First-principles data

1. polar orthorhombic HfO<sub>2</sub>, migration of the S interstitial, q = -2: r²SCAN migration barrier (along [0 0 1]) 1.16 eV, upper bound on the migration barrier (within the (0 1 0) plane) 1.42 eV, upper bound on the migration barrier (in all three dimensions) 2.47 eV